DFT results

Li3TaO4 (space group P2/c) was studied in DFT-r2SCAN, where its O a-axis RMS displacement at 298 K equals 0.078 angstrom, its O rms displacement from equilibrium along b, ⟨u_b²⟩^(1/2), at 298 K equals 0.080 angstrom and its u_rms,∥c(O, 298 K) equals 0.077 angstrom.

Within r2SCAN with HSE06 band edges, a P vacancy defect (VP) in monoclinic BeP2 (space group No. 15) (crystallographic site 4e at (0, 0.07, 0.25), synthesis conditions most favoring the defect) (remark: further charges may be stable) is found to have a formation energy at the VBM for charge state +1 of 2.06 eV, a formation energy at the VBM for charge state 0 of 2.64 eV and a formation energy at the VBM for charge state -1 of 4.05 eV.

Within r2SCAN+rVV10, amorphous C76H14B10 at 1.926 g/cm³ (remark: a learned potential made the glass; this method failed its lab check; its conductivities tend to be low) is found to have a kAF (T = 600 K) of 2.31 W/(m·K).

cubic Sn8Mn16Nb7Ta (space group No. 216) was studied in DFT-r2SCAN, where its bulk modulus K equals 101 GPa.